Computed values

| formula | space group | theory | result |
|---|---|---|---|
| K₃AuSi₃Ge | No. 31 | PET-MAD-S 1.6 (machine-learned potential) | unit cell volume (16 atoms) 470.2 Å³ |
| InBiO₂ | No. 15 | r²SCAN | unit cell volume 267.4 Å³; number of atoms in the cell 16; volume per atom 16.71 Å³ |
| ZnBeSe₂ | No. 122 | HSE | unit cell volume (16 atoms) 317.8 Å³ |
| Y₂PdSi₃ | No. 191 | r²SCAN | unit cell volume 233.5 Å³; number of atoms in the cell 12; volume per atom 19.46 Å³ |
| TiCoNiAl | No. 99 | PET-OMat-S (machine-learned potential) | unit cell volume 50.98 Å³; number of formula units Z 1 |
| TlAuPaTe₄ | No. 11 | r²SCAN+rVV10 | unit cell volume 428.3 Å³; number of formula units Z 2; volume per atom 30.59 Å³ |
| Li₅SbO₅ | No. 12 | r²SCAN | unit cell volume 212.0 Å³; number of formula units Z 2 |
| Mg₃AgSb₃ | No. 129 | r²SCAN+rVV10 | unit cell volume (Z = 2) 351.3 Å³ |
| CsHfF5 | P4/m | r²SCAN+rVV10 | unit cell volume (Z = 1) 141.5 Å³; volume per atom 20.22 Å³ |
| RuIrCo | No. 44 | MACE-MPA-0 (machine-learned potential) | unit cell volume 79.20 Å³; number of atoms in the cell 6; volume per atom 13.20 Å³ |
| AgGaTeS | No. 24 | GGA-PBEsol | unit cell volume 399.5 Å³; number of formula units Z 4 |
| orthorhombic osmium(VI) fluoride | - | r²SCAN+rVV10 | unit cell volume (28 atoms) 368.8 Å³ |
| Zr₄Pd₃PtSnGeSi₂ | No. 8 | PET-MAD-S 1.6 (machine-learned potential) | unit cell volume 940.6 Å³; number of formula units Z 4 |
| Sc₃AlN₄ | No. 47 | GGA-PBEsol | unit cell volume 84.10 Å³; number of atoms in the cell 8 |
| C₂₀H₃₂Cl₂MnN₄O₁₂ | No. 2 | r²SCAN+rVV10 | unit cell volume 654.6 Å³; number of atoms in the cell 71; volume per atom 9.220 Å³ |
| NaSbBr₂F₂ | No. 15 | r²SCAN | unit cell volume 1088 Å³; number of formula units Z 8 |
| MoCo4Cu | I422 | GGA-PBEsol | unit cell volume (Z = 2) 143.2 Å³; volume per atom 11.93 Å³ |
| LaTlS2 | R3m | HSE | unit cell volume (hexagonal axes, Z = 3) 356.8 Å³ |
| B1 lead monoselenide | - | PET-OMat-S (machine-learned potential) | unit cell volume 240.3 Å³; number of atoms in the cell 8 |
| Ni₂In₃ | No. 164 | r²SCAN | unit cell volume (5 atoms) 88.00 Å³ |
| TmOBr | No. 166 | r²SCAN+D4 | unit cell volume (hexagonal axes, Z = 6) 360.0 Å³ |
| ReO3-type scandium(III) fluoride | - | revPBE | unit cell volume 68.76 Å³; number of atoms in the cell 4 |
| sodium bromate (NaBrO₃) | No. 198 | optB86b-vdW | unit cell volume 298.6 Å³; number of formula units Z 4; volume per atom 14.93 Å³ |
| potassium nickel(IV) periodate (KNiIO₆) | No. 149 | r²SCAN+rVV10 | unit cell volume (Z = 1) 126.6 Å³; volume per atom 14.07 Å³ |